Computed values

Crystal  Theory  Remark  Electronic dielectric constant  Static dielectric constant ε_0
amorphous Sb5Se95  r2SCAN+rVV10  a learned potential made the glass  8.13  11.0
(TiO₂)₀.₇₀₇(PbO)₀.₂₀₇(Nb₂O₅)₀.₀₈₇ glass  r2SCAN+rVV10  a learned potential made the glass  5.37  33.3
(La₂O₃)₀.₃₁₆(HfO₂)₀.₅₇₉(ZrO₂)₀.₁₀₅ glass  r2SCAN+rVV10  a learned potential made the glass  4.27  21.9
(SiO₂)₀.₆₈₄(Al₂O₃)₀.₃₁₆ glass  r2SCAN+rVV10  a learned potential made the glass  2.39  5.58